Formula, Space group, Method, CIE L*, Redness (a*), "CIELAB b* (+ yellow, − blue)", CIELAB chroma
Sn2AuLi2, "I41/amd, tetragonal", r2SCAN meta-GGA, 65, 4, -10, 11
Cu2Y, "P6/mmm, hexagonal", r2SCAN meta-GGA, 87, 2, 27, 27
Al7Ag, "P-1, triclinic", r2SCAN meta-GGA, 93, -1, -1, 2
PtAg6Au5, Immm, r2SCAN meta-GGA, 85, 1, 15, 15